DFT results

Sc2Se4Zr (C2/m, #12) was studied in r²SCAN, where its energy above hull equals 60 meV/atom, its cohesive energy equals 5.20 eV/atom, its states at Fermi level equals 0.17 per eV per atom, its unenhanced Sommerfeld coefficient equals 2.73 mJ/(mol K²) and its density equals 5.05 g/cm³.
Al2NbV (I4/mmm, #139) was studied in r²SCAN, where its energy above hull equals 99 meV/atom, its cohesive energy equals 4.88 eV/atom, its states at Fermi level equals 0.45 per eV per atom, its unenhanced Sommerfeld coefficient equals 4.24 mJ/(mol K²) and its density equals 5.30 g/cm³.
Within PBEsol+DMFT, the (110) surface of Y3Co2Ni (P4/mmm) (7.0 Å film) is found to have an electronic heat capacity coefficient γ of 32.922 mJ/(mol K²).
FeLaO6SnSr (Pc, #7) was studied in r2SCAN+U, where its vibrational entropy (50 K) equals 14 J/(mol K), its vibrational entropy (100 K) equals 56 J/(mol K), its vibrational entropy (200 K) equals 147 J/(mol K), its vibrational entropy (298 K) equals 221 J/(mol K), its vibrational entropy (600 K) equals 376 J/(mol K) and its vibrational entropy (1000 K) equals 499 J/(mol K).
BeCdSe2 (Pna2_1, #33) was studied in r²SCAN, where its vibrational entropy (50 K) equals 18.0 J/(mol K), its vibrational entropy (100 K) equals 47.6 J/(mol K), its vibrational entropy (200 K) equals 94.8 J/(mol K), its vibrational entropy (298 K) equals 128.8 J/(mol K), its vibrational entropy (600 K) equals 194.0 J/(mol K) and its vibrational entropy (1000 K) equals 244.0 J/(mol K).
B2Co7Sc3 (R-3m, #166) was studied in r²SCAN, where its energy above hull equals 30 meV/atom, its cohesive energy equals 5.14 eV/atom, its states at Fermi level equals 0.46 per eV per atom, its unenhanced Sommerfeld coefficient equals 13.1 mJ/(mol K²) and its density equals 6.58 g/cm³.
Within r2SCAN+U, Sr2NiTeO6 (I4/m) is found to have a vibrational entropy (50 K) of 16 J/(mol K), a vibrational entropy (100 K) of 60 J/(mol K), a vibrational entropy (200 K) of 150 J/(mol K), a vibrational entropy (298 K) of 223 J/(mol K), a vibrational entropy (600 K) of 376 J/(mol K) and a vibrational entropy (1000 K) of 498 J/(mol K).
Sr6Pt2Au (P-31m) was studied in r²SCAN, where its energy above hull equals 18 meV/atom, its cohesive energy equals 3.50 eV/atom, its states at Fermi level equals 0.48 per eV per atom, its unenhanced Sommerfeld coefficient equals 10.26 mJ/(mol K²), its density equals 5.28 g/cm³ and its formation energy with spin-orbit coupling equals -0.627 eV/atom.